First-principles data

Task: estimate the r2SCAN meta-GGA result for trigonal Ti₃NbGe₂C₂ (P3m1).
Answer: occupation n_4p per Ge atom 2.8, DOS-weighted average of E − EF over occupied Ge 4p states -3.36 eV, occupation n_2p per C atom 3.3 and DOS-weighted average of E − EF over occupied C 2p states -3.96 eV

Q: What does r2SCAN+rVV10 give for trigonal Ce₂H₂BrCl₃ (P3m1)?
A: The occupation n_5d per Ce atom is 1.7, the occupation n_4f per Ce atom is 1.2, the centroid of the occupied Ce 4f PDOS (E_VBM = 0) is -0.40 eV, the occupation n_1s per H atom is 1.1, the centroid of the occupied H 1s PDOS (E_VBM = 0) is -3.44 eV and the occupation n_4p per Br atom is 5.3.

Task: estimate the r2SCAN meta-GGA result for tetragonal Sr₂Ni₄InSn₃ (P-4m2).
Answer: occupation n_3d per Ni atom 9.0, DOS-weighted average of E − EF over occupied Ni 3d states -1.60 eV, occupation n_5s per In atom 1.3, DOS-weighted average of E − EF over occupied In 5s states -5.66 eV, occupation n_5p per In atom 2.4 and DOS-weighted average of E − EF over occupied In 5p states -2.84 eV

Q: What does r2SCAN+rVV10 give for monoclinic K₂SrPbCl₆ (P2₁/c)?
A: The occupation n_3p per K atom is 6.0, the centroid of the occupied K 3p PDOS (E_VBM = 0) is -11.69 eV, the occupation n_6s per Pb atom is 2.0, the centroid of the occupied Pb 6s PDOS (E_VBM = 0) is -5.57 eV, the occupation n_6p per Pb atom is 1.2 and the occupation n_3p per Cl atom is 5.7.

Task: estimate the r2SCAN meta-GGA result for Ba2Pt4In3Bi (P-4m2).
Answer: occupation n_5p per In atom 2.1, DOS-weighted average of E − EF over occupied In 5p states -2.94 eV, occupation n_6s per Bi atom 1.8, DOS-weighted average of E − EF over occupied Bi 6s states -11.19 eV, occupation n_6p per Bi atom 3.4 and DOS-weighted average of E − EF over occupied Bi 6p states -3.33 eV

Q: What does r2SCAN+rVV10 give for K2PbPuTe4 (P2/m)?
A: The occupation n_5f per Pu atom is 5.2, the centroid of the occupied Pu 5f PDOS (E_VBM = 0) is -1.32 eV, the occupation n_5s per Te atom is 1.7, the centroid of the occupied Te 5s PDOS (E_VBM = 0) is -10.08 eV, the occupation n_5p per Te atom is 4.6 and the centroid of the occupied Te 5p PDOS (E_VBM = 0) is -1.51 eV.

Q: What does r2SCAN meta-GGA give for orthorhombic Mg₂HfPd₃ (Cmmm)?
A: The occupation n_5d per Hf atom is 3.0, the DOS-weighted average of E − EF over occupied Hf 5d states is -3.11 eV, the occupation n_4d per Pd atom is 9.4 and the DOS-weighted average of E − EF over occupied Pd 4d states is -3.66 eV.

Q: What does r2SCAN meta-GGA give for tetragonal V₅MoRu₄ (P4/mmm)?
A: The occupation n_3d per V atom is 3.8, the DOS-weighted average of E − EF over occupied V 3d states is -2.60 eV, the occupation n_4d per Mo atom is 5.4, the DOS-weighted average of E − EF over occupied Mo 4d states is -2.68 eV, the occupation n_4d per Ru atom is 7.3 and the DOS-weighted average of E − EF over occupied Ru 4d states is -3.51 eV.